DFT results

Task: estimate the r2SCAN+rVV10 result for cesium magnesium cadmium chloride (Cs3Mg2CdCl9) [#164].
Answer: ab-plane hole mass 2.0 m_e and effective hole mass along the crystallographic c axis 2.1 m_e